{"formula": "mercury hafnium fluoride (HgHfF6)", "sg": "R-3", "xc": "DFT-r2SCAN", "electron mass (in the ab plane) [m_e]": 0.82, "electron mass (along c) [m_e]": 0.72}
{"formula": "SrMgOsO6", "sg": "P312", "xc": "DFT-r2SCAN", "electron mass (in the ab plane) [m_e]": 1.3, "electron mass (along c) [m_e]": 1.1}
{"formula": "potassium cerium praseodymium sulfide (K3Ce2PrS6)", "sg": "C2/m", "xc": "r2SCAN+rVV10", "electron mass (normal to the ab plane) [m_e]": 0.90, "electron mass (along a) [m_e]": 1.1, "electron mass (along b) [m_e]": 1.1}
{"formula": "lanthanum platinum oxide (La2PtO2)", "sg": "I4/mmm", "xc": "DFT-r2SCAN", "electron mass (in the ab plane) [m_e]": 0.39, "electron mass (along c) [m_e]": 11}